As measured, Au is found to have a Sommerfeld coefficient of 0.669 mJ/(mol K²).
As measured, AuIn2 is found to have a Sommerfeld coefficient of 3.15 mJ/(mol K²).